Computed values

Formula, Symmetry, System, Method, Remark, Result
Pt₂S₆Sn, "C2/m, no. 12", -, r²SCAN+rVV10, -, bulk modulus 45 GPa
amorphous SrO on 4H-SiC, -, -, dielectric-dependent PBE0, a learned potential made the glass, calculated Eg (insulator) 4.12 eV
F₁₀Sn₃Zr, "Cmcm, no. 63", -, r²SCAN, -, 2p orbital population per F atom (occupied states) 5.6; centre of gravity of the occupied F 2p states with respect to the top of the valence band -3.62 eV
Sc₂SeSi, "P4/mmm, no. 123", -, r²SCAN, -, ρλ figure of merit along the worst transport axis 35.6 ×10⁻¹⁶ Ω m²
CsORb₂, "C2/c, no. 15", -, r²SCAN+rVV10, -, cohesive energy (E_coh) 2.15 eV per atom; calculated density 2.82 g/cm3
(331) HfTiW₄ surface, "F-43m, no. 216", -, PBEsol, -, γ_surf 3.38 J m-2
CoP₂, "Pnnm, no. 58", -, r²SCAN+rVV10, -, volume 12.9 Å^3/atom
Al₂CaO₄, "P2₁, no. 4", -, r²SCAN, -, elastic stiffness C46 3.6 GPa
RbYSTe, R3m, on the lattice of CsYSTe, HISS, -, lowest ω_opt(Γ) (< 0 if imaginary) 54.45 cm⁻¹
K2Te3, Pnma, -, HSE06, -, calculated band gap 1.26 eV
Cr, "Pm-3n, no. 223", -, r²SCAN, -, E_form 0.35 eV per atom
"non-crystalline indium gallium zinc oxide (Ga/(In+Ga+Zn) = 0.22, Zn/(In+Ga+Zn) = 0.16)", -, -, r²SCAN with HSE06's shift, a learned potential made the glass, index of refraction (n) for 633 nm light 2.076
In₂LiSbTe₂, "I-4m2, no. 119", (110)-plane biaxial strain: +0.75%, r²SCAN, -, volume 34.2 Å^3/atom
Ca₂O₄Ru, "P2₁/c, no. 14", -, r²SCAN, without LO-TO splitting, highest optical phonon frequency at Γ 681 cm⁻¹
TlCuO, C2/c, temperature: 300, "Boltzmann equation in PET-MAD, on a structure that the potential relaxed and DFT didn't", -, "coherence fraction κC/κL at 300 K (MLIP, BTE) 27.28 %; four-phonon scattering rate normalized to the total rate for heat-carrying phonons at 300 K (BTE with MLP force constants) 21.4 %; phonon mean-free-path at a normalised accumulated thermal conductivity of 0.5 at 300 K (Peierls–Boltzmann equation, ML interatomic potential) 3.4 nm; κL along a at 300 K (MLIP, BTE) 0.51 W m-1 K-1; BTE-calculated LTC along the b axis at 300 K using a machine-learning force field (MLFF) 0.36 W m-1 K-1; lattice thermal conductivity along the c axis at 300 K (BTE, MLIP) 0.88 W m-1 K-1"
Au₆BiMg, "P4/mmm, no. 123", -, r²SCAN, -, density of states at the Fermi level with spin-orbit coupling 0.34 per eV per atom